First-principles data

When MoZnN2 [P63mc] is calculated with r2SCAN+rVV10, the mass density is 7.54 g/cc, the energy relative to competing phases is -6 meV per atom and the cohesive energy is 4.81 eV/atom.
We ran r2SCAN+rVV10 on Sc5MgSb6 [C2/m] and found that its reflectance trough wavelength is 600 nm and its reflectance at the local minimum of the reflection spectrum is 42 %.
When antifluorite Mg2Ge [Fm-3m] is calculated with optB88-vdW, the enthalpy of formation is -0.34 eV/atom. In the lab, it shows a formation enthalpy of -115.2 kJ/mol (cubic, 298 K).
We ran DFT-r2SCAN on Ga2SrP2 [R-3m] (at 300 K) and found that its intragrain lattice thermal conductivity along a for a grain size of 100 nm is 7.4 W/(m·K), its lattice thermal conductivity κ_L of an individual 100 nm crystallite along the b axis is 7.4 W/(m·K) and its intragrain lattice thermal conductivity along c for a grain size of 100 nm is 5.7 W/(m·K).
We ran DFT (LDA) on TiSb3P [Pm] (+2% uniaxial strain along [010]) (remark: doubtful) and found that its E_strained − E_unstrained is 2.934 meV per atom.
We ran r2SCAN+rVV10 on NpPr3K4S8 [R-3m] and found that its V/N is 27.7 A^3/atom.
We ran r2SCAN+rVV10 on C7H5CuN3O2 [Pnma] and found that its magnetic moment is 0.06 Bohr magnetons per atom.
When Hf2ZnGe2 [C2/m] is calculated with DFT-r2SCAN, the 5d-projected electron count per Hf site in the occupied bands is 3.3, the Hf 5d-band center vs. E_F (occupied states) is -2.76 eV, the 3d-projected electron count per Zn site in the occupied bands is 9.9, the Zn 3d-band center vs. E_F (occupied states) is -8.39 eV, the 4s-projected electron count per Ge site in the occupied bands is 1.3 and the Ge 4s-band center vs. E_F (occupied states) is -9.90 eV.